Computed values

Measurements on InP (F-43m) find a standard entropy of 59.8 J/(mol K) (298 K). According to r2SCAN, harmonic, wurtzite indium phosphide (InP) (space group P63mc) has an ω_upper/ω_lower of the lowest phonon gap (r2SCAN, 1 for no gap) of 1.74, a phonon zero-point energy computed with the r2SCAN functional of 38.1 meV/atom and an entropy of lattice vibrations at 298 K at the r2SCAN level of 63.6 J/(mol K).